We ran r2SCAN on HfCoPdAl (F-43m) and found that its absolute value of the spin moment μS at the Co site (SOC included) is 1.58 Bohr magnetons.
We ran PET-OMat-S (machine-learned potential) on W₃Te₄ (P6₃/m) and found that its lowest optical phonon frequency at Γ (imaginary shown as negative) is 49.63 cm-1.